Calculated properties

formula	symmetry	case	theory	remark	result
Ba3Te2Se	#71	mobile holes (h⁺)	HSE06 with spin–orbit coupling	-	900 K Seebeck coefficient when doped to 1e+18 carriers per cubic centimeter 660 μV K⁻¹; 900 K Seebeck coefficient when doped to 1e+19 carriers per cubic centimeter 463 μV K⁻¹; 900 K Seebeck coefficient when doped to 1e+20 carriers per cubic centimeter 273 μV K⁻¹; 900 K Seebeck coefficient when doped to 1e+21 carriers per cubic centimeter 117 μV K⁻¹
Cu2ZrTe2Se	#12	-	r2SCAN with spin–orbit coupling	The undoped crystal's own electrons and holes change the coefficient by 10 μV/K or more up to 10¹⁸ per cm³ at 300 K, up to 10¹⁹ at 600 K and up to 10²⁰ at 900 K, and the second set's often at heavier doping and lower temperature too. Those values hang on the gap, and on giving electrons and holes the same relaxation time. r2SCAN usually makes a gap too narrow. HSE06 gives these bands a gap of 0.60 eV	ratio of electrical conductivity to relaxation time along the highest-conductivity axis at 300 K without doping 0.041 ×10¹⁸ per Ω m s; ratio of electrical conductivity to relaxation time along the highest-conductivity axis at 600 K without doping 1.1 ×10¹⁸ per Ω m s; ratio of electrical conductivity to relaxation time along the highest-conductivity axis at 900 K without doping 3.8 ×10¹⁸ per Ω m s; undoped electrical conductivity over relaxation time along the second principal axis at 300 K 0.0091 ×10¹⁸ per Ω m s; undoped electrical conductivity over relaxation time along the second principal axis at 600 K 0.24 ×10¹⁸ per Ω m s; undoped electrical conductivity over relaxation time along the second principal axis at 900 K 0.86 ×10¹⁸ per Ω m s
LaMg2Cu	#63	-	r²SCAN	-	mean net atomic charge of La from Bader analysis 1.02 e; mean net atomic charge of Mg from Bader analysis 0.90 e; mean net atomic charge of Cu from Bader analysis -2.76 e
La6NiAg	#139	-	r²SCAN	-	worst-axis resistivity scaling figure of merit ρ_0 × λ 51.2 ×10⁻¹⁶ Ω m²
η-Nb3Cr3C	-	absolute temperature 300 K	r²SCAN	-	frequency below which phonons contribute 50% of κ_L 82 1/cm; frequency below which phonons contribute 90% of κ_L 167 1/cm
Ca7Bi3O2	#139	under biaxial strain of +0.8% in the (001) plane	r²SCAN	-	cell length a 4.769 Å; c 26.69 Å; ρ 5.140 g/cm^3; mean nearest-neighbour distance 2.698 Å; distance from bismuth to the closest atom in its first coordination shell 3.238 Å; largest Bi–ligand distance in the first coordination shell 3.453 Å
Sc4TaIr5	#123	-	r²SCAN	elastically unstable	single-crystal elastic constant C11 153 GPa; single-crystal elastic constant C12 261 GPa; single-crystal elastic constant C13 142 GPa; single-crystal elastic constant C33 271 GPa; single-crystal elastic constant C44 80.9 GPa; single-crystal elastic constant C66 85.8 GPa
RbPd2F5	Imma	at 300 K	r²SCAN	-	κ_L along a 0.72 W/(m·K); κ_L,b 1.4 W/(m·K); κ_lat (c axis) 1.1 W/(m·K)
HoNiSn2	#62	-	r²SCAN	-	density of states at the Fermi energy including spin-orbit interaction 0.32 per eV per atom
Mn2FeSnN	#123	-	r²SCAN	-	3d-projected local density of states at the Fermi level per eV per manganese atom 0.37; 3d-projected local density of states at the Fermi level per eV per iron atom 0.57; 5s-projected local density of states at the Fermi level per eV per tin atom 0.013; 5p-projected local density of states at the Fermi level per eV per tin atom 0.21; 2p-projected local density of states at the Fermi level per eV per nitrogen atom 0.077
HfZrTi2As2	Cmcm	-	SCAN+rVV10	-	ΔH_f -1.04 eV atom⁻¹
single-layer HfS2 on an AuIn2 (111) electrode	-	-	r2SCAN+rVV10	-	work of adhesion W_adh for rigid separation 0.527 J m⁻²; equilibrium interlayer distance d_eq 2.609 Å; work function Φ of the contact 4.199 eV; vacuum level (VL) shift due to the added sheet 0.886 eV
MgZr2TiC2N2	#166	isolated Cu solute atom	r²SCAN	-	E_sol(Cu) 2.43 eV; ΔH_sol(Cu) at saturation 2.57 eV; Cu-induced volume change per dopant atom 9.5 Å³; excess of the dissolution enthalpy at saturation over its element-referenced value 0.14 eV
Ca5As4P4	#12	absolute temperature 300 K	r²SCAN	-	κ_L along a 3.3 W/(m·K); κ_L,b 3.1 W/(m·K); κ_lat (c axis) 3.9 W/(m·K)
La2NiZn	Fm-3m	-	BLYP	-	N(E) within ~0.2 eV of E_F 0.931 states/eV per atom; ⟨v_F⟩ 3.850 10⁵ m/s
amorphous Al2SiO5	-	interstitial N, mean over sites	HSE	this method missed its lab check; a learned potential made the glass; HSE06 spreads holes too much in silica	vertical (Franck–Condon) +1 → 0 transition level above the VBM 4.13 eV; unrelaxed charge transition level, energy below E_CBM, +1 → 0 in the +1 geometry 1.61 eV; vertical (Franck–Condon) 0 → -1 transition level above the VBM 5.45 eV; unrelaxed charge transition level, energy below E_CBM, 0 → -1 in the 0 geometry 0.29 eV; vertical (Franck–Condon) -1 → 0 transition level above the VBM 0.90 eV; unrelaxed charge transition level, energy below E_CBM, -1 → 0 in the -1 geometry 4.81 eV
ordered In0.4Ga0.6As0.4Sb0.6 (100) surface	#44	film thickness 8.6 Å	r²SCAN	-	surface energy σ 0.52 J m⁻²
Zr3Rh2PdAlIn2	Amm2	-1% biaxial strain in the (001) plane	PET-OMAD-S (machine-learned potential)	-	average volume per atom 17.9 Å³ per atom
ErRh3Si2 (121) surface	#74	-	r²SCAN	-	E_vac − E_F 4.44 eV
alpha-gadolinium molybdate	-	-	r²SCAN	-	single-crystal elastic constant C11 115 GPa; single-crystal elastic constant C12 33.0 GPa; single-crystal elastic constant C13 78.9 GPa; single-crystal elastic constant C22 122 GPa; single-crystal elastic constant C23 58.2 GPa; single-crystal elastic constant C33 117 GPa
HfNb3C4	#221	-	r²SCAN	-	ρ 9.10 g/cm^3; energy above the convex hull of competing phases 13 meV atom⁻¹; E_coh 7.76 eV atom⁻¹; total DOS at the Fermi energy 0.31 per eV per atom
WIr2Al8	Immm	-	r²SCAN	-	occupation n_5d per W atom 5.5; band center ε_5d − E_F of occupied W states -2.75 eV; occupation n_5d per Ir atom 8.2; band center ε_5d − E_F of occupied Ir states -3.89 eV; occupation n_3p per Al atom 2.1; band center ε_3p − E_F of occupied Al states -4.73 eV
Mn6OF11	#38	-	r2SCAN+U	-	saturation magnetization 0.46 T; spin polarization at the Fermi level 100 %
In5NP3As (010) surface	#8	film thickness 8.1 Å	r²SCAN	-	mean nearest-neighbour distance 2.379 Å; height difference between the highest and lowest nuclei in the film 7.048 Å; shortest interatomic distance 2.079 Å
ZrCo3B2	#166	neutral zirconium-site vacancy (VZr), 3a position, fractional coordinates 0, 0, 0, zirconium-rich environment	r²SCAN	-	E_f (unrelaxed) 4.72 eV; change in total magnetization 0.0 μB
V2CrRh	#123	-	r²SCAN	-	Curie point temperature 1100 K; T_MFA 1720 K; Curie–Weiss temperature -2730 K; total magnon bandwidth W_mag 806 meV
Zr2TiRh	#123	-	PET-OMat-S (machine-learned potential)	-	C44 52.57 GPa; polycrystalline Poisson's ratio ν (Hill average) 0.349; v_L (polycrystal) 4.894 km/s; shear sound speed (polycrystalline) 2.359 km/s; elastic Debye temperature θ_D 296.2 K
Ag2InSe2S	#9	-	HSE	-	calculated band gap 0.00 eV
Sc(NH3)Cl3	#2	-	r2SCAN+rVV10	-	single-crystal elastic constant C11 34.3 GPa; single-crystal elastic constant C12 7.0 GPa; single-crystal elastic constant C13 10.4 GPa; single-crystal elastic constant C22 31.2 GPa; single-crystal elastic constant C23 11.9 GPa; single-crystal elastic constant C33 33.1 GPa
Ba2OSe	#36	-	r2SCAN+rVV10	-	average volume per atom 31.8 Å³ per atom
Ba3Mg2Cu2Sb4	#164	neutral barium-site vacancy (VBa) (9-fold site), supercell of 44 atoms	r²SCAN	doubtful: the moment doesn't fit the electron count, so bands are partly filled on this k-mesh	net spin magnetisation per cell 0.652 μB; largest on-site spin moment 0.037 μB
C26H30O10	#2	-	r2SCAN+rVV10 shifted to the HSE06 gap	-	long-wavelength index of refraction 1.75; clamped-ion dielectric permittivity ε(∞) 3.07; refractive index at 589 nm 1.82; Δn(λ → ∞) 0.383; optical birefringence at 589 nm 0.506; reciprocal dispersive power 12